Calculated properties

CeRh2Ge2 (I4/mmm) | r²SCAN | number of electrons in occupied 5d states per Ce atom: 2.1 | band center ε_5d − EF of occupied Ce states: -2.90 eV | number of electrons in occupied 4f states per Ce atom: 1.1 | band center ε_4f − EF of occupied Ce states: -0.53 eV | number of electrons in occupied 4d states per Rh atom: 8.3 | band center ε_4d − EF of occupied Rh states: -3.15 eV
Ag3SeF (No. 146) | r2SCAN shifted to the HSE06 gap | theoretical absorption onset energy minus bandgap: 0.37 eV | direct-transition absorption onset at α = 10 × 10⁴ cm⁻¹: 1.99 eV | direct optical absorption coefficient α at λ = 589 nm: 11 per μm | ideal PCE at 0.5 μm absorber thickness (direct transitions only): 21.8 %
AlHTe (No. 1) | r2SCAN+rVV10 shifted to the HSE06 gap | theoretical absorption onset energy minus bandgap: 0.79 eV | direct-transition absorption onset at α = 10 × 10⁴ cm⁻¹: 3.67 eV | direct optical absorption coefficient α at λ = 589 nm: 0.00 per μm | ideal PCE at 0.5 μm absorber thickness (direct transitions only): 2.5 %
ZrVAl2 (No. 139) | MS2 (remark: doubtful: it includes the strain energy of another functional's geometry) | ΔHf: -0.31 eV atom⁻¹
tetragonal CsPb2Cl5 | r2SCAN+rVV10 (remark: without LO-TO splitting) | highest optical phonon frequency at Γ: 220 cm^-1
galena (PbS), P_S | r2SCAN+rVV10 with HSE06 band edges | E(−/0) - E_VBM: 0.00 eV | E_CBM - E(−/0): 0.80 eV
Hf4BN3 (C2/m), (31-1) surface | r²SCAN | work function: 2.80 eV
hexagonal LiO(11-20)/cubic GaP(110) stack | r2SCAN+rVV10 | work of separation: 0.754 J m⁻² | shortest interatomic distance across the interface: 1.99 Å | interface dipole potential: -1.00 eV